Simulation summary

We ran r2SCAN on Ti₂FeNi [P4/mmm, No. 123] and found that its wavelength of the reflectance dip is 490 nm and its R_min at the reflectivity dip is 48 %. We ran r2SCAN on Na₅Li₃Ti₂S₈ [C2/c, No. 15] and found that its avg. Bader charge (Na) is 0.86 e, its avg. Bader charge (Li) is 0.89 e, its avg. Bader charge (Ti) is 1.80 e and its avg. Bader charge (S) is -1.32 e. When holes in bridgmanite (MgSiO3) [Pnma] is calculated with HSE06 + spin-orbit coupling, the Seebeck coefficient at 900 K and a carrier concentration of 1e+18 cm⁻³ is 881 μV/K, the Seebeck coefficient at 900 K and a carrier concentration of 1e+19 cm⁻³ is 683 μV/K, the Seebeck coefficient at 900 K and a carrier concentration of 1e+20 cm⁻³ is 485 μV/K and the Seebeck coefficient at 900 K and a carrier concentration of 1e+21 cm⁻³ is 289 μV/K. We ran r2SCAN with HSE06 band edges on Ga_Ag in tetragonal AgGaS₂ (remark: further charges may be stable) and found that its unpaired-spin count for q = +2 is 0.00, its unpaired-spin count for q = +1 is 1 and its unpaired-spin count for q = 0 is 0.00. We ran r2SCAN shifted to the HSE06 gap on Na₃Mg₂IrO₆ [C2/m, No. 12] and found that its photon energy at which the direct absorption coefficient reaches 10 μm⁻¹ is 1.59 eV and its photovoltaic efficiency limit of a 0.5 μm film from direct optical transitions is 28.2 %. When n-type carriers in orthorhombic La₂Ti₂O₇ [Cmc2₁, No. 36] is calculated with HSE06 + spin-orbit coupling, the Seebeck coefficient at 900 K and a carrier concentration of 1e+18 cm⁻³ is -724 μV/K, the Seebeck coefficient at 900 K and a carrier concentration of 1e+19 cm⁻³ is -526 μV/K, the Seebeck coefficient at 900 K and a carrier concentration of 1e+20 cm⁻³ is -330 μV/K and the Seebeck coefficient at 900 K and a carrier concentration of 1e+21 cm⁻³ is -150 μV/K. When Sc₈AsP₃Se₄ [R-3m, No. 166] is calculated with r2SCAN, the interband ε2 at 0.5 eV is 4.1, the interband ε2 at 0.75 eV is 1.7, the interband ε2 at 1 eV is 3.1, the interband ε2 at 1.25 eV is 6.6, the interband ε2 at 1.5 eV is 3.9 and the interband ε2 at 2 eV is 5.3. When OsTeS [P2₁3, No. 198] (elements: metals) is calculated with r2SCAN, the energy cost of the most favourable interchange of two atoms of different species is 4.37 eV. We ran r2SCAN with HSE06 band edges on Tm_Mg in Mg₂OSe [Pmmn, No. 59] (at (0.25, 0.25, 0.17), Wyckoff 2a) (remark: further charges may be stable) and found that its zero-phonon transition energy for hole capture by the q = 0 defect is 2.95 eV, its Franck-Condon shift dFC for capture of a hole by a center of charge 0 is 0.47 eV, its mean phonon energy ħω for hole capture at q = 0 is 36 meV, its Huang–Rhys factor S (lower bound, hole capture, q = 0) is 13.0, its classical NMP hole-capture barrier (initial charge state 0) is 3.31 eV and its peak photon energy emitted if hole capture by the 0 charge state is radiative is 2.49 eV. When Tl₃La₂USe₆ [C2/m, No. 12] is calculated with r2SCAN+rVV10, the average volume per atom is 31.2 Å³ per atom. When Sr₃Zn₂Bi₄ [C2/m, No. 12] is calculated with r2SCAN+rVV10, the average volume per atom is 31.2 Å³ per atom. When Ta₃Sn [Pm-3n, No. 223] is calculated with r2SCAN, the pressure shift rate of the highest-frequency vibrational mode is 1.0 cm-1/GPa, the −d ln ω_max/d ln V is 0.94, the minimum mode Grüneisen parameter for frequencies at or above 50 cm-1 is 0.56 and the B is 191 GPa. When MgIn₄Se₇ [C2, No. 5] is calculated with HSEsol, the theoretical band gap Eg is 1.70 eV. When CaRh2In5 [Immm] is calculated with r2SCAN, the unscreened plasma energy of the conduction electrons is 4.31 eV, the minimum Drude plasma frequency over polarization directions is 3.77 eV, the lowest plasmon energy is 12.19 eV, the plasmonic FOM (−Re ε/Im ε) at 633 nm is 0.40, the percentage of solar radiation absorbed by an opaque slab is 38 % and the visible light transmittance of a 10 nm film is 29 %. When W₇Co₆ [R-3m, No. 166] is calculated with r2SCAN, the smallest cobalt–cobalt separation d_min is 2.34 Å, the minimum tungsten–cobalt bond distance d_min is 2.46 Å and the smallest tungsten–tungsten separation d_min is 2.54 Å. When Im-3m Ta(100) covered by Pm-3n Nb₃Te(100) is calculated with r2SCAN+rVV10, the W_sep is 4.15 J/m^2, the d_min (film–substrate) is 2.54 Å and the ΔΦ (Nb₃Te relative to Ta) is -0.14 eV.